1. InAl5N6 [P31m]: DFT (r2SCAN) conventional cell volume (Z = 1) 133.6 Å³
2. Mg2InGaO5 [P6_3/mmc]: DFT (PBE) conventional cell volume (Z = 2) 218.6 Å³
3. Na6ZnSn2 [C2/m]: DFT-LDA conventional cell volume 467.6 Å³, number of atoms in the cell 18
4. CaPdRhP2 [I-4m2]: WC conventional cell volume 159.4 Å³, number of formula units Z 2, volume per atom 15.94 Å³
5. NiPt3 [P4/mmm]: DFT (r2SCAN) conventional cell volume 56.92 Å³, number of atoms in the cell 4
6. Th3Pt5 [P-62m]: DFT (r2SCAN) conventional cell volume 176.2 Å³, number of atoms in the cell 8
7. Y5NiSe4 [I4/m]: DFT (PBEsol) conventional cell volume (20 atoms) 456.0 Å³, volume per atom 22.80 Å³
8. ZrNbRuC [P-6m2]: r2SCAN+SOC conventional cell volume (Z = 2) 116.9 Å³
9. Nb5Ir [Cmmm]: r2SCAN+SOC conventional cell volume 206.7 Å³, number of atoms in the cell 12
10. LiSrP [P-6m2]: DFT (r2SCAN) conventional cell volume 67.53 Å³, number of atoms in the cell 3
11. Li3Fe(BO3)2 [P2_1/c]: r2SCAN+U conventional cell volume (Z = 4) 436.3 Å³
12. Na5Co7F24 [P-1]: r2SCAN+U conventional cell volume 452.2 Å³, number of formula units Z 1, volume per atom 12.56 Å³
13. AgZnAsO4 [I-4]: MACE-MPA-0 (machine-learned potential) conventional cell volume (14 atoms) 219.4 Å³, volume per atom 15.67 Å³
14. wallisite (TlPbCuAs2S5): hybrid DFT (HSE06) conventional cell volume 501.6 Å³, number of formula units Z 2
15. InAl3Sb4 [I-42m]: PET-OMat-S (machine-learned potential) conventional cell volume (16 atoms) 506.6 Å³
16. Mo2O3(PO4)2 [Fmm2]: r2SCAN+U conventional cell volume 2464 Å³, number of atoms in the cell 180